{"formula": "Ti15VO24", "sg": "P1, triclinic", "xc": "r2SCAN+U", "second-order elastic constant C24 [GPa]": 2.6, "second-order elastic constant C25 [GPa]": -4.6, "second-order elastic constant C26 [GPa]": -2.0, "second-order elastic constant C34 [GPa]": -0.2, "second-order elastic constant C35 [GPa]": -2.7, "second-order elastic constant C36 [GPa]": -3.2}
{"formula": "Y2Sc4Al3C3", "sg": "C2/c", "case": "(110) surface, ending in Y over C and Sc", "xc": "r2SCAN", "work function Φ [eV]": 2.5}
{"formula": "amorphous 91.3SiO2-5.4Al2O3-3.3P2O5 (mol%)", "xc": "r2SCAN+rVV10", "remark": "a learned potential made the glass; the cells have voids; this method failed its lab check; its conductivities tend to be low", "k_AF (T = 300 K) [W/mK]": 0.887, "thermal diffusivity a (T = 300 K) [mm²/s]": 0.534}
{"formula": "ZrIrGe", "sg": "Pnma, orthorhombic", "xc": "r2SCAN", "ε_1 at 633 nm": 7.0, "imaginary part of the dielectric constant at a wavelength of 633 nm": 22}
{"formula": "Co2MnSi (110) [Fm-3m] on top of Si3Ge (112) [P-4m2] [diamond structure (110)]", "xc": "r2SCAN+rVV10", "remark": "this method failed a lab check: work of separation", "work of separation (WoS) [J m⁻²]": 3.47}
{"formula": "MoPt2", "sg": "Immm, orthorhombic", "xc": "r2SCAN", "D(E) averaged from about 0.2 eV below to about 0.2 eV above E_F [states/eV per atom]": 0.602, "mean Fermi speed [10⁵ m/s]": 5.391}
{"formula": "Zr2ZnN", "sg": "Cmcm, orthorhombic", "xc": "r2SCAN", "calculated electronic band gap [eV]": 0.0}
{"formula": "TlBa3IrO6", "sg": "R-3c, rhombohedral", "xc": "r2SCAN", "per-atom electron population of the occupied Ir(5d) states": 6.9, "mean energy of the filled iridium 5d states measured from the valence band edge [eV]": -2.74, "per-atom electron population of the occupied O(2p) states": 5.0, "mean energy of the filled oxygen 2p states measured from the valence band edge [eV]": -3.49}
{"formula": "ordered ZnSe0.5S0.5", "sg": "P-4m2, tetragonal", "case": "S self-interstitial (S_i), at the chemical potential limit most favorable to the defect", "xc": "r2SCAN with HSE06 band edges", "formation energy for E_F in the middle of the band gap [eV]": 2.18}
{"formula": "Ti2MnCoRh2Al2", "sg": "P-4m2, tetragonal", "xc": "r2SCAN", "local magnetic moment on Ti [Bohr magnetons]": -0.17, "local magnetic moment on Mn [Bohr magnetons]": 3.37, "local magnetic moment on Co [Bohr magnetons]": -1.53}
{"formula": "ordered Sr0.5Ca0.5O", "sg": "I41/amd, tetragonal", "case": "n-type carriers", "xc": "r2SCAN+SOC", "maximum PF/τ at room temperature with a Seebeck coefficient of at least 100 μV/K in magnitude [×10¹⁰ W/(m K² s)]": 10}
{"formula": "BaSrMnSe3", "sg": "Pnma", "xc": "r2SCAN+rVV10", "electron effective mass along the b axis [m_0]": 0.49, "electron effective mass along the a axis [m_0]": 0.69, "effective electron mass in the c direction [m_0]": 0.87}